Computed values

According to PBE+D3(BJ), δ-gallium selenide has a cell volume V (16 atoms) of 393.8 Å³.

According to MACE-MPA-0 (machine-learned potential), Ti2Ge [I4/mcm] has a unit cell volume (12 atoms) of 192.3 Å³ and a volume per atom of 16.03 Å³.

According to r2SCAN, LiMoO3 [P-1] has a volume of the conventional unit cell of 105.2 Å³ and a number of formula units Z of 2.

According to PBE+D3, AlBP2 [P3m1] has a conventional cell volume of 190.6 Å³ and a number of formula units Z of 3.

According to PBE+U, Na4Eu2GeAs4 [Cc] has a unit cell volume of 1201 Å³, a number of atoms in the cell of 44 and a volume per atom of 27.30 Å³.

At the PET-OMat-S (machine-learned potential) level, ZnGePAs [Cc] shows a conventional cell volume (16 atoms) of 351.0 Å³.

At the HSE06 level, Ga6P3Sb2As [Cm] shows a volume of the conventional unit cell of 561.5 Å³, a number of atoms in the cell of 24 and a volume per atom of 23.40 Å³.

At the PBEsol level, CsRb4Br5 [Immm] shows a volume of the unit cell (20 atoms) of 828.5 Å³.

At the AM05 level, CaMgSF2 [P4mm] shows a unit cell volume (Z = 1) of 81.04 Å³.

According to LDA, InGaAl2P4 [Amm2] has a cell volume V (16 atoms) of 335.5 Å³.

According to r2SCAN, K9HC13O(OH)8 [P-1] has a volume of the unit cell (80 atoms) of 1043 Å³.

At the r2SCAN+U level, NiHf2O6 [P4_2/mnm] shows a unit cell volume (Z = 2) of 201.8 Å³ and a volume per atom of 11.21 Å³.

According to r2SCAN, SrCaMg2Si2 [P-3m1] has a unit-cell volume of 146.9 Å³, a number of formula units Z of 1 and a volume per atom of 24.48 Å³.

According to r2SCAN, Sc4GeO8 [C2/m] has a volume of the conventional unit cell of 310.2 Å³ and a number of formula units Z of 2.

According to optB88-vdW, LaOs2Al2B [P4/mmm] has a volume of the unit cell (6 atoms) of 102.2 Å³.

According to PBE, ZrAlB4 [Pmmm] has a unit cell volume (6 atoms) of 56.68 Å³.

At the r2SCAN+rVV10 level, V2Fe [P-3m1] shows a cell volume V (6 atoms) of 70.95 Å³.

According to r2SCAN, HfIrPtZn [I-4m2] has a cell volume V of 125.4 Å³ and a number of atoms in the cell of 8.

According to r2SCAN+rVV10, CuAu-type NaBi has a cell volume V of 55.28 Å³ and a number of atoms in the cell of 2.

At the r2SCAN level, Zr2Nb5WFe11 [P-6m2] shows a unit cell volume (Z = 1) of 275.3 Å³ and a volume per atom of 14.49 Å³.

At the GFN1-xTB (tight binding) level, ordered Sn0.3Ge0.3Si0.4 [Imm2] shows a unit-cell volume (20 atoms) of 511.2 Å³.

At the SOGGA11 level, In2AsSb [R-3m] shows a cell volume (hexagonal axes) of 309.0 Å³ and a number of formula units Z of 3.

According to PBEsol, TiAu4 [Pnma] has a cell volume (Z = 4) of 331.0 Å³.

According to r2SCAN, Ni3In [Pm-3m] has a conventional cell volume (Z = 1) of 50.60 Å³.

According to PBE, Li2MnS2 [Ibam] has a unit cell volume of 334.2 Å³ and a number of formula units Z of 4.

At the r2SCAN level, La3FeSb [P4mm] shows a conventional cell volume (Z = 1) of 144.0 Å³.

According to r2SCAN+rVV10, W3Te4Se2 [P3m1] has a volume of the unit cell of 221.7 Å³ and a number of atoms in the cell of 9.

According to r2SCAN+rVV10, NdCu2Sn2 [C2/m] has a volume of the conventional unit cell (Z = 2) of 206.8 Å³ and a volume per atom of 20.68 Å³.

According to mBEEF, NaLaS2 [R-3m] has a cell volume V (hexagonal axes, 12 atoms) of 303.8 Å³.

At the PET-OMat-S (machine-learned potential) level, Hf3MoN2 [Amm2] shows a cell volume of 175.5 Å³ and a number of atoms in the cell of 12.

According to PET-MAD-S 1.6 (machine-learned potential), Na2F3 [R-3c] has a volume of the conventional unit cell (hexagonal axes, 30 atoms) of 407.4 Å³.

According to r2SCAN+rVV10, SrGeO2 [Pmmn] has a volume of the unit cell (8 atoms) of 152.3 Å³.